First-principles data

cubic Cs2GeBr6 (space group #225)
functional: HSE06 hybrid DFT
unit cell volume (Z = 4): 1329 Å³
volume per atom: 36.92 Å³

rhombohedral AuCu4 (space group #166)
functional: MACE-MPA-0 (machine-learned potential)
unit-cell volume (hexagonal axes, Z = 3): 204.1 Å³
volume per atom: 13.60 Å³

monoclinic BaPAs (space group #11)
functional: r2SCAN+SOC
volume of the conventional unit cell (Z = 2): 166.7 Å³

monoclinic CuFe2Se4 (space group #12)
functional: DFT (PBEsol)
conventional cell volume (14 atoms): 227.2 Å³

orthorhombic BaCaCd2Si2 (space group #25)
functional: DFT (PBEsol)
cell volume V: 158.8 Å³
number of formula units Z: 1

orthorhombic MgNb2O5 (space group #63)
functional: DFT (PBEsol)
unit cell volume (32 atoms): 450.7 Å³

cubic TiMoNiAl (space group #216)
functional: HSE06 hybrid DFT
unit cell volume (16 atoms): 222.3 Å³

cubic WSi2 (space group #225)
functional: DFT-LDA
unit-cell volume: 194.9 Å³
number of atoms in the cell: 12
volume per atom: 16.24 Å³

rhombohedral InAlN2 (space group #166)
functional: r2SCAN meta-GGA
conventional cell volume (hexagonal axes, 12 atoms): 125.3 Å³

orthorhombic ZnPbZr2S6 (space group #25)
functional: PET-MAD-S 1.6 (machine-learned potential)
conventional cell volume (Z = 1): 272.1 Å³

tetragonal Hf7Ni8Sn4Sb4 (space group #119)
functional: r2SCAN+rVV10
unit cell volume: 874.9 Å³
number of atoms in the cell: 46

orthorhombic CsBa2AsBr2 (space group #38)
functional: DFT (PBE)
volume of the unit cell: 505.7 Å³
number of atoms in the cell: 12
volume per atom: 42.14 Å³